Calculated properties

CoFe3P4 in Pm, #6
functional: DFT (r2SCAN)
elastic constant C46: -1.0 GPa

Mo2TaS2Se4 in P3m1, #156
functional: rev-vdW-DF2
remark: doubtful: it includes the strain energy of another functional's geometry
formation energy from the elements: -0.67 eV/atom

MnTlP3O9 in Pnma, #62
functional: r²SCAN+U
average electron effective mass: 1.50 m_0

Mg2BrCl3 in R-3m, S on Cl's site
functional: r²SCAN+rVV10 with HSE06 band edges
ZPL position for electron capture by a center of charge 0: 3.95 eV
Franck–Condon shift for electron capture at charge 0: 0.95 eV
mean energy of the phonons coupled to electron capture by a center of charge 0: 32 meV
lower bound on the HR factor for electron capture at charge 0: 29.8
classical nonradiative multiphonon (NMP) barrier for electron capture in charge state 0: 2.38 eV
PL band maximum ħω_max for radiative capture of a CBM electron in charge state 0: 3.01 eV

SrAg2SnSe3S in P1, (1-11) surface, ending in 2 Se over SrAg2Sn, from the bulk band edges
functional: hybrid DFT (HSE06)
E_vac − E_CBM: 4.35 eV

Li8N2Te in I4_1md, #109, electron transport
functional: r²SCAN with spin–orbit coupling
thermopower S with 1e+18 carriers/cm³ at 900 K: -728 μV K⁻¹
thermopower S with 1e+19 carriers/cm³ at 900 K: -530 μV K⁻¹
thermopower S with 1e+20 carriers/cm³ at 900 K: -333 μV K⁻¹
thermopower S with 1e+21 carriers/cm³ at 900 K: -145 μV K⁻¹

KMnNpTe3 in P21/m
functional: r²SCAN+rVV10
mean Bader effective charge QB of K: 0.81 e
mean Bader effective charge QB of Mn: 0.86 e
mean Bader effective charge QB of Np: 1.66 e
mean Bader effective charge QB of Te: -1.11 e

Cu2BeSnS4 in I-42m, Sn on Cu's site, in the growth that favours it most
functional: r²SCAN with HSE06 band edges
remark: further charges may be stable
formation energy for EF in the middle of the band gap: 2.37 eV